* TaCl3 (space group C2/m): HSE06+D3 spin moment per Ta atom 0.00 μB